Computed values

| Formula | Symmetry | Method | Result |
|---|---|---|---|
| Sc$_{4}$Rh$_{3}$Al$_{16}$ | P4/mmm | r²SCAN | interband ε2 (0.5 eV) 42; interband ε2 (0.75 eV) 35; interband ε2 (1 eV) 35; interband ε2 (1.25 eV) 31; interband ε2 (1.5 eV) 30; interband ε2 (2 eV) 24 |
| MgRhSb | Pnma | r²SCAN | interband ε2 (0.5 eV) 30; interband ε2 (0.75 eV) 29; interband ε2 (1 eV) 31; interband ε2 (1.25 eV) 23; interband ε2 (1.5 eV) 20; interband ε2 (2 eV) 11 |
| ZrAgGaAl | Pmmm | r²SCAN | interband ε2 (0.5 eV) 25; interband ε2 (0.75 eV) 22; interband ε2 (1 eV) 21; interband ε2 (1.25 eV) 19; interband ε2 (1.5 eV) 17; interband ε2 (2 eV) 16 |
| Sr$_{4}$MnFe$_{3}$O$_{12}$ | Im-3m | r²SCAN+U | interband ε2 (0.5 eV) 20; interband ε2 (0.75 eV) 10; interband ε2 (1 eV) 5.1; interband ε2 (1.25 eV) 4.2; interband ε2 (1.5 eV) 4.5; interband ε2 (2 eV) 4.0 |
| Mg$_{3}$TiNi$_{2}$ | Fd-3m | r²SCAN | interband ε2 (3 eV) 14; interband ε2 (5 eV) 6.5 |
| ZrTiCSe | P6$_{3}$mc | r²SCAN | interband ε2 (0.5 eV) 47; interband ε2 (0.75 eV) 41; interband ε2 (1 eV) 35; interband ε2 (1.25 eV) 28; interband ε2 (1.5 eV) 18; interband ε2 (2 eV) 9.8 |
| Ta$_{4}$SiC$_{2}$P | P-6m2 | r²SCAN | interband ε2 (0.5 eV) 42; interband ε2 (0.75 eV) 30; interband ε2 (1 eV) 37; interband ε2 (1.25 eV) 36; interband ε2 (1.5 eV) 31; interband ε2 (2 eV) 24 |
| Ti2Ta2C3 | C2/m | r²SCAN | interband ε2 (0.5 eV) 49; interband ε2 (0.75 eV) 33; interband ε2 (1 eV) 30; interband ε2 (1.25 eV) 27; interband ε2 (1.5 eV) 24; interband ε2 (2 eV) 21 |
| AuGeTe$_{4}$ | C2/m | r²SCAN+rVV10 | interband ε2 (3 eV) 7.7; interband ε2 (5 eV) 3.5 |
| Y$_{3}$Ni$_{6}$Ga$_{2}$ | Im-3m | r²SCAN | interband ε2 (0.5 eV) 99; interband ε2 (0.75 eV) 62; interband ε2 (1 eV) 32; interband ε2 (1.25 eV) 24; interband ε2 (1.5 eV) 30; interband ε2 (2 eV) 23 |
| Sc3AuN | Imma | r²SCAN | interband ε2 (3 eV) 9.5; interband ε2 (5 eV) 8.2 |
| La$_{2}$Cu$_{2}$Si$_{3}$ | Cmcm | r²SCAN | interband ε2 (3 eV) 15; interband ε2 (5 eV) 9.8 |
| Y$_{3}$CTe$_{2}$ | C2/c | r²SCAN+rVV10 | interband ε2 (0.5 eV) 8.7; interband ε2 (0.75 eV) 3.1; interband ε2 (1 eV) 0.70; interband ε2 (1.25 eV) 0.80; interband ε2 (1.5 eV) 1.2; interband ε2 (2 eV) 3.6 |
| Pu$_{3}$BiH$_{3}$ | Pm-3n | r²SCAN | interband ε2 (3 eV) 11; interband ε2 (5 eV) 8.7 |
| BaInSn4 | Immm | r²SCAN | interband ε2 (0.5 eV) 90; interband ε2 (0.75 eV) 75; interband ε2 (1 eV) 47; interband ε2 (1.25 eV) 35; interband ε2 (1.5 eV) 30; interband ε2 (2 eV) 23 |
| PdPtZn$_{4}$ | C2/m | r²SCAN | interband ε2 (0.5 eV) 41; interband ε2 (0.75 eV) 19; interband ε2 (1 eV) 21; interband ε2 (1.25 eV) 15; interband ε2 (1.5 eV) 11; interband ε2 (2 eV) 7.8 |
| Ca$_{2}$ZnSi$_{3}$ | Fmmm | r²SCAN | interband ε2 (3 eV) 17; interband ε2 (5 eV) 8.4 |
| praseodymium hexaboride (PrB$_{6}$) | Pm-3m | r²SCAN | interband ε2 (3 eV) 5.2; interband ε2 (5 eV) 9.1 |
| thallium monotelluride (TlTe) | I4/mcm | r²SCAN+rVV10 | interband ε2 (3 eV) 15; interband ε2 (5 eV) 7.2 |
| CuAl$_{2}$Se$_{4}$ | I-42m | r²SCAN | interband ε2 (3 eV) 0.36; interband ε2 (5 eV) 7.8 |
| ThSi2-type yttrium disilicide | - | r²SCAN | interband ε2 (3 eV) 12; interband ε2 (5 eV) 9.4 |
| Ti2Ta2Pt | I4/mmm | r²SCAN | interband ε2 (0.5 eV) 86; interband ε2 (0.75 eV) 56; interband ε2 (1 eV) 54; interband ε2 (1.25 eV) 44; interband ε2 (1.5 eV) 34; interband ε2 (2 eV) 22 |
| Y$_{5}$RhS$_{4}$ | I4/mmm | r²SCAN | interband ε2 (0.5 eV) 61; interband ε2 (0.75 eV) 34; interband ε2 (1 eV) 17; interband ε2 (1.25 eV) 9.7; interband ε2 (1.5 eV) 7.6; interband ε2 (2 eV) 5.6 |
| LaPd$_{4}$Au$_{2}$ | I4/mmm | r²SCAN | interband ε2 (0.5 eV) 53; interband ε2 (0.75 eV) 42; interband ε2 (1 eV) 37; interband ε2 (1.25 eV) 32; interband ε2 (1.5 eV) 25; interband ε2 (2 eV) 18 |
| Sc$_{5}$CP$_{2}$ | Pbam | r²SCAN | interband ε2 (0.5 eV) 54; interband ε2 (0.75 eV) 30; interband ε2 (1 eV) 25; interband ε2 (1.25 eV) 15; interband ε2 (1.5 eV) 13; interband ε2 (2 eV) 8.5 |
| ScZrNi$_{2}$Al$_{4}$ | Amm2 | r²SCAN | interband ε2 (0.5 eV) 21; interband ε2 (0.75 eV) 23; interband ε2 (1 eV) 31; interband ε2 (1.25 eV) 36; interband ε2 (1.5 eV) 33; interband ε2 (2 eV) 21 |
| Gd$_{2}$Ag | I4/mmm | r²SCAN | interband ε2 (3 eV) 9.2; interband ε2 (5 eV) 4.7 |
| Y$_{2}$Ru | P-62m | r²SCAN | interband ε2 (3 eV) 18; interband ε2 (5 eV) 4.9 |
| SrPdSn$_{2}$ | R-3m | r²SCAN | interband ε2 (3 eV) 10; interband ε2 (5 eV) 5.6 |
| Ni6Sn2P | P-62m | r²SCAN | interband ε2 (0.5 eV) 21; interband ε2 (0.75 eV) 26; interband ε2 (1 eV) 31; interband ε2 (1.25 eV) 41; interband ε2 (1.5 eV) 44; interband ε2 (2 eV) 23 |
| HoRh$_{6}$Ge$_{4}$ | P-6m2 | r²SCAN | interband ε2 (0.5 eV) 40; interband ε2 (0.75 eV) 42; interband ε2 (1 eV) 36; interband ε2 (1.25 eV) 32; interband ε2 (1.5 eV) 26; interband ε2 (2 eV) 20 |
| BaSrCuGa | R3m | r²SCAN+rVV10 | interband ε2 (0.5 eV) 46; interband ε2 (0.75 eV) 41; interband ε2 (1 eV) 42; interband ε2 (1.25 eV) 29; interband ε2 (1.5 eV) 18; interband ε2 (2 eV) 8.6 |